Cmcm BaPd(010) on Fm-3m LiF(100) / r²SCAN+rVV10 with HSE06 band edges (remark: this method failed a lab check: a barrier's change between two metals on one substrate) / electron barrier 3.81 eV / hole barrier 8.04 eV
cubic ZrRu(110)/trigonal HfS2(0001) interface / r²SCAN+rVV10 with HSE06 band edges (remark: this method failed a lab check: a barrier's change between two metals on one substrate) / electron barrier 0.226 eV / hole barrier 1.62 eV
GaP(110)–HfB2 interface / r²SCAN with HSE06 band edges (remark: this method failed a lab check: a barrier's change between two contacts on one III–V crystal; this method failed a lab check: a barrier's change between two nitrides or other such compounds on Si or Ge) / electron barrier 0.910 eV / hole barrier 1.32 eV
LaSi2 on InAs(110) / r²SCAN with HSE06 band edges (remark: this method failed a lab check: a barrier's change between two contacts on one III–V crystal; this method failed a lab check: a barrier's change between two nitrides or other such compounds on Si or Ge) / electron barrier -0.339 eV / hole barrier 0.588 eV
ZnO(10-10)–Pt7Cu interface / r²SCAN with HSE06 band edges (remark: this method failed its lab check) / electron barrier 0.49 eV / hole barrier 2.01 eV